Calculated properties

MnPo (P4/nmm, tetragonal); r²SCANh; band gap calculated with the r2SCANh hybrid functional: 1.82 eV; offset of the lowest direct bandgap above the fundamental bandgap with the r2SCANh hybrid functional: 0.26 eV